Simulation summary

r²SCAN predicts that Y₃SeS₂ (No. 164) has a daylight through a 10 nm film of 75 %, a width of hyperbolic range of 0.00 eV and a mean interband ε2 from 800 to 2500 nm of 13. r²SCAN gives Y5SeS5 (C2/m) a daylight through a 10 nm film of 88 %, a width of hyperbolic range of 0.00 eV and a mean interband ε2 from 800 to 2500 nm of 8.6. r²SCAN predicts that SrPd4Al6 (P-6m2) has a daylight through a 10 nm film of 33 %, a width of hyperbolic range of 0.00 eV and a mean interband ε2 from 800 to 2500 nm of 54. r²SCAN gives Ba4RhAg2 (C2/m) a daylight through a 10 nm film of 35 %, a width of hyperbolic range of 0.00 eV and a mean interband ε2 from 800 to 2500 nm of 22.